Computed values

crystal & symmetry & system & functional & remark & result \\
\hline
zinc-blende InAs & - & at 600 K & r2SCAN+rVV10 & - & cubic anharmonicity of the forces at classical thermal amplitudes as a percentage of the harmonic term 27; percentage share of four-phonon interactions in the scattering of heat-conducting phonons 37; percentage contribution of tunneling to thermal conductivity 1 \\
La$_4$As$_2$SbBi & P2/m & - & MGGAC & doubtful: the average over energy may be far from the value at the Fermi level itself, and can even change the other way & density of states within about 0.4 eV of the Fermi energy 0.094 states/eV per atom \\
RbGd2CuSe4 & Cmcm & (011) surface, ending in Cu over Se and Se, from the bulk band edges & HSE06 & - & valence band maximum below the vacuum level 5.49 eV \\
InGaPSb & P222$_1$ & - & SCAN & doubtful: it includes the strain energy of another functional's geometry & ΔE$_f$ -0.19 eV/atom \\
orthorhombic YScO$_3$(110)/hexagonal Ru(10$\bar{1}$1) & - & - & r2SCAN+rVV10 & this method missed its lab check & film's out-of-plane static permittivity 24.2 \\
C$_{22}$H$_{40}$N$_{14}$S$_4$ & P$\bar{1}$ & - & r2SCAN+rVV10 & - & ⟨V$_{Bader}$⟩(C) 8.8 Å3; ⟨V$_{Bader}$⟩(H) 5.1 Å3; ⟨V$_{Bader}$⟩(N) 16.3 Å3; ⟨V$_{Bader}$⟩(S) 31.2 Å3 \\
WTiO$_4$ & I4$_1$md & - & PBEsol+DMFT & - & max. long-lived d moment (PM state) 0.073 μ_B; largest unscreened (instantaneous) d-shell local moment 1.220 μ_B; quasi-particle mass in units of the bare band mass 1.054 \\
artroeite (PbAl(OH)$_2$F$_3$) & - & at 300 K & r2SCAN+rVV10 & - & cubic anharmonicity of the forces at classical thermal amplitudes as a percentage of the harmonic term 17; percentage share of four-phonon interactions in the scattering of heat-conducting phonons 8; percentage contribution of tunneling to thermal conductivity 11 \\
Ho(SeO3)F & P21/c & - & r2SCAN & - & electron band mass 1.60 m_0 \\
Sc$_2$Rh$_5$InSi$_2$ & P4/mbm & - & r2SCAN & - & product of resistivity and electron mean free path along the least favourable axis 77.5 ×10⁻¹⁶ Ω m² \\
Ti$_2$GeN & R$\bar{3}$m & - & r2SCAN & - & real part of the dielectric constant at a wavelength of 633 nm 1.4; imaginary relative permittivity (2nk) at 633 nm 19 \\
RbTc(PO$_4$)$_2$ & C2/m & - & r2SCAN & - & computed band gap 0.00 eV \\
(001) Co$_2$Al$_3$ surface & I4/mmm & 14.1 Å film & r2SCAN & - & surface formation energy 1.44 J/m² \\
ScZr$_2$Cu$_2$ & P4/mbm & - & r2SCAN & - & N(E$_F$) 1.04 per eV per atom \\
CaCoSi$_2$ & P2$_1$/m & - & r2SCAN & - & stiffness coefficient c$_{44}$ 83.1 GPa; stiffness coefficient c$_{55}$ 54.1 GPa; stiffness coefficient c$_{66}$ 73.3 GPa; stiffness coefficient c$_{15}$ 0.5 GPa; stiffness coefficient c$_{25}$ 17.8 GPa; stiffness coefficient c$_{35}$ -24.7 GPa \\
(001) Ca$_3$Cu$_4$Ga$_4$ surface & I$\bar{4}$3m & 11.1 Å film & r2SCAN+D4 & - & density of states within about 0.2 eV of the Fermi energy 0.626 states/eV per atom \\
Rb$_2$K$_2$ZnCdPbSn & Cm & 1 + 1 superlattice & HSE06 & - & avg. distance from K to its 15 NNs 4.123 Å; avg. distance from Rb to its 15 NNs 4.122 Å \\
ZrCl & R$\bar{3}$m & hole carriers & HSE06 + SOC & - & Seebeck coefficient α for a doping density of 1e+18/cm³ at room temperature -30 μV/K; Seebeck coefficient α for a doping density of 1e+19/cm³ at room temperature -29 μV/K; Seebeck coefficient α for a doping density of 1e+20/cm³ at room temperature -15 μV/K; Seebeck coefficient α for a doping density of 1e+21/cm³ at room temperature 14 μV/K \\
BiCu7O12 & Im-3 & - & r2SCAN+U & - & density ρ 7.27 g cm⁻³; energy above the lowest-energy combination of other phases 115 meV atom⁻¹ \\
Sc2Pt2Ga3Al & Cm & - & r2SCAN+SOC & - & density of states within about 0.2 eV of the Fermi energy 0.354 states/eV per atom \\
KAlS2 & R-3m & - & PET-OMAD-S (machine-learned potential) & - & G$_{VRH}$ 35.69 GPa; E$_{Hill}$ 88.05 GPa; elastic constant C$_{11}$ 107.0 GPa; elastic constant C$_{12}$ 34.02 GPa; elastic constant C$_{13}$ 25.83 GPa; elastic constant C$_{33}$ 110.3 GPa \\
Ca$_2$Ir$_2$GaAl$_3$ & Cm & - & r2SCAN & - & ⟨q$_{Bader}$⟩(Ca) 1.39 e; ⟨q$_{Bader}$⟩(Ir) -3.54 e; ⟨q$_{Bader}$⟩(Ga) -0.05 e; ⟨q$_{Bader}$⟩(Al) 1.45 e \\
CaAuAs & P6$_3$/mmc & hole carriers & r2SCAN + SOC & The undoped crystal's own electrons and holes change the coefficient by 10 μV/K or more up to 10²⁰ per cm³ at 300 K, up to 10²⁰ at 600 K and up to 10²⁰ at 900 K, and the second set's often at heavier doping and lower temperature too. Those values hang on the overlap, and on giving electrons and holes the same relaxation time. r2SCAN can close a real gap & Seebeck coefficient α for a doping density of 1e+18/cm³ at room temperature 29 μV/K; Seebeck coefficient α for a doping density of 1e+19/cm³ at room temperature 30 μV/K; Seebeck coefficient α for a doping density of 1e+20/cm³ at room temperature 21 μV/K; Seebeck coefficient α for a doping density of 1e+21/cm³ at room temperature 14 μV/K \\
Zn$_6$S$_3$Se$_2$Te & P3m1 & +1.5% biaxial strain in the (0001) plane & HSEsol+SOC & - & lowest zone-centre optic mode frequency (negative when imaginary) 33.19 cm^-1 \\
ScPd3Ga2 & P63/mmc & - & r2SCAN & - & V$_{zz}$ at the Sc nucleus -1.81 ×10²¹ V/m²; Sc-site field-gradient asymmetry parameter 0.00; Sc NQCC (absolute value) 9.63 MHz; highest nuclear quadrupole resonance frequency of scandium 2.06 MHz; V$_{zz}$ at the Ga nucleus 6.66 ×10²¹ V/m²; Ga-site field-gradient asymmetry parameter 0.00 \\
Na3Ag3CdBr8 & R-3m & - & r2SCAN+rVV10 & - & V$_{zz}$ at the Cd nucleus 0.42 ×10²¹ V/m²; Cd-site field-gradient asymmetry parameter 0.00 \\
CaMgSc$_2$Zn$_4$ & R$\bar{3}$m & - & SevenNet-0 (machine-learned potential) & - & bulk modulus B 60 GPa \\
C10H4N4S2 & P21/c & - & r2SCAN+rVV10 & - & ΔE$_f$ 0.12 eV/atom \\
Sr2HoCu2GaO7 & Ima2, No. 46 & - & r2SCAN+U & 4f levels left out & distance to the convex hull 0.0 meV atom⁻¹; density ρ 6.43 g cm⁻³; net moment of the non-4f electrons 0.00 μB per formula unit \\
ZnC$_2$S$_2$O$_6$F$_6$ & R$\bar{3}$ & n-type conduction & HSE06 + SOC & - & Seebeck coefficient α for a doping density of 1e+18/cm³ at room temperature -567 μV/K; Seebeck coefficient α for a doping density of 1e+19/cm³ at room temperature -369 μV/K; Seebeck coefficient α for a doping density of 1e+20/cm³ at room temperature -172 μV/K; Seebeck coefficient α for a doping density of 1e+21/cm³ at room temperature -43 μV/K \\
orthorhombic Lu$_2$W$_3$O$_{12}$ & - & - & r2SCAN & - & atomic volume 20.2 Å³ per atom \\
KBa$_4$Ti$_5$O$_{14}$F & P4/mmm & - & r2SCAN & - & d$_{NN}$(Ti–O) 1.93 Å; d$_{NN}$(Ti–F) 2.10 Å; d$_{NN}$(Ba–O) 2.78 Å; d$_{NN}$(K–F) 2.81 Å \\